First-principles data

Within r2SCAN meta-GGA, orthorhombic ordered Ta0.5Nb0.5W (#44) is found to have a length of lattice vector a of 3.219 angstrom, a lattice parameter b of 4.541 angstrom, a c of 9.209 angstrom, a volumetric mass density of 15.83 g cm⁻³ and a mean nearest-neighbour (NN) spacing of 2.760 angstrom. A Pd substitutional on Cu (Pd_{Cu}) in tetragonal CuHf4P (#124) (1 in 4) was studied in r2SCAN meta-GGA, where its length of lattice vector a equals 6.444 angstrom, its c equals 5.262 angstrom, its mean dopant–neighbour distance over the 10 closest atoms equals 2.772 angstrom and its ΔV/V (per-atom volumes) equals 0.808 %. Within r2SCAN meta-GGA, a Tl substitutional on Hg (Tl_{Hg}) in hexagonal HgRb6S4 (#186) (1 in 4) is found to have a length of lattice vector a of 10.46 angstrom, a c of 8.011 angstrom, a mean dopant–neighbour distance over the 4 closest atoms of 2.776 angstrom and a ΔV/V (per-atom volumes) of 1.146 %. tetragonal CrTi2Zn (#123) was studied in r2SCAN meta-GGA, where its length of lattice vector a equals 3.085 angstrom, its c equals 6.141 angstrom, its volumetric mass density equals 6.053 g cm⁻³, its mean nearest-neighbour (NN) spacing equals 2.631 angstrom and its shortest interatomic distance equals 2.592 angstrom. cubic HgTe (#216) was studied in vdW-DF-cx, where its length of lattice vector a equals 6.538 angstrom. Experimentally, it has a = 6.429 Å (sphalerite, 298 K). CdSiP2 (I-42d) (-0.8% uniaxial strain along [110]) was studied in HSE06 hybrid DFT, where its length of lattice vector a equals 5.671 angstrom, its c equals 10.54 angstrom, its volumetric mass density equals 3.969 g cm⁻³, its mean nearest-neighbour (NN) spacing equals 2.329 angstrom, its minimum first-shell coordination distance d_min of Cd equals 2.559 angstrom and its longest Cd–neighbour distance in the first coordination sphere equals 2.566 angstrom. As measured, unstrained CdSiP2 (I-42d) has a density of 3.97 g/cm³ (298 K, pycnometry). As measured, unstrained CdSiP2 (tetragonal, I-42d) has a = 5.678, c = 10.423 Å. Within HSE06 hybrid DFT, orthorhombic ordered CdSe0.6Te0.4 (#44) is found to have a length of lattice vector a of 4.465 angstrom, a lattice parameter b of 22.32 angstrom, a c of 6.302 angstrom, a volumetric mass density of 5.575 g cm⁻³, a mean nearest-neighbour (NN) spacing of 2.696 angstrom and a minimum first-shell coordination distance d_min of Cd of 2.664 angstrom. Within r2SCAN meta-GGA, Zr4N3 (R3m) (+1.6% biaxial strain in the (0001) plane) is found to have a length of lattice vector a of 3.289 angstrom, a c of 31.75 angstrom, a volumetric mass density of 6.816 g cm⁻³, a mean nearest-neighbour (NN) spacing of 2.286 angstrom, a minimum first-shell coordination distance d_min of Zr of 2.246 angstrom and a longest Zr–neighbour distance in the first coordination sphere of 2.358 angstrom. Within r2SCAN+D3(BJ), Bi substituting for Te in Ga4TeS3 (P3m1) (1 in 4) is found to have a length of lattice vector a of 3.680 angstrom, a c of 16.08 angstrom, a mean dopant–neighbour distance over the 3 closest atoms of 2.684 angstrom and a ΔV/V (per-atom volumes) of -0.402 %. trigonal ordered AlTe0.5Se0.5 (#156) was studied in r2SCAN+D3(BJ), where its length of lattice vector a equals 3.915 angstrom and its c equals 16.84 angstrom. Mn substituting for Co (site 1 of 3) in FeCo3B4 (Pm) (1 in 12) was studied in r2SCAN meta-GGA, where its length of lattice vector a equals 3.932 angstrom, its lattice parameter b equals 3.002 angstrom, its c equals 5.245 angstrom, its mean dopant–neighbour distance over the 7 closest atoms equals 2.156 angstrom and its ΔV/V (per-atom volumes) equals 0.805 %. orthorhombic Mg2PdPtSi4Sr2 (#21) (+0.75% biaxial strain in the (100) plane) was studied in r2SCAN meta-GGA, where its length of lattice vector a equals 5.988 angstrom, its lattice parameter b equals 10.89 angstrom, its c equals 6.059 angstrom, its volumetric mass density equals 5.360 g cm⁻³, its mean nearest-neighbour (NN) spacing equals 2.650 angstrom and its minimum first-shell coordination distance d_min of Mg equals 2.607 angstrom.